Calculated properties

Al3Cu (Pm-3m); GGA-PBEsol; K_0 100 GPa
Ca₂MnO₆Ti (P4/mmm), at 8 GPa; LDA (remark: not the ground state; doubtful); electronic density of states near the Fermi level (within about 0.2 eV) 0.102 states/eV per atom; spin polarization near the Fermi level 76.06 %
rock-salt CsF, biaxially strained by +3% in the (001) plane, cell otherwise fixed; GGA-PBE; lowest optical phonon frequency at Γ (imaginary shown as negative) 71.09 1/cm
Ga₃GeK (I4mm); r²SCAN; V/N 21.7 Å3/atom